Simulation summary

r²SCAN gives Ra2SrIrO6 (Fm-3m) an electron density of states mass of 1.1 m_e, an effective density of conduction states at 300 K of 3e+19 per cm³, a distance to the next conduction band of its spin of 0.44 eV, a hole mass of 3.3 m_e, a hole density of states mass of 4.2 m_e and an effective density of valence states at 300 K of 2.2e+20 per cm³.
r²SCAN gives 51R-silicon carbide (R3m) an electron density of states mass of 1.0 m_e, an effective density of conduction states at 300 K of 2.6e+19 per cm³, a distance to the next conduction band of 0.23 eV, a hole mass of 1.6 m_e, a hole density of states mass of 2.2 m_e and an effective density of valence states at 300 K of 8.4e+19 per cm³. As measured, SiC (α, P63mc) has a hole mass of 1 m_e (weighted average).
r2SCAN+U predicts that manganese(III) phosphate (Pnma) has an electron density of states mass of 4.0 m_e, an effective density of conduction states at 300 K of 2e+20 per cm³, a distance to the next conduction band of its spin of 0.03 eV, a hole mass of 1.5 m_e, a hole density of states mass of 3.1 m_e and an effective density of valence states at 300 K of 1.4e+20 per cm³.
r2SCAN+rVV10 gives Cs2RbGe2Br7 (C2/m) an electron density of states mass of 0.63 m_e, an effective density of conduction states at 300 K of 1.3e+19 per cm³, a distance to the next conduction band of 0.00 eV, a hole mass of 0.22 m_e, a hole density of states mass of 0.50 m_e and an effective density of valence states at 300 K of 8.9e+18 per cm³.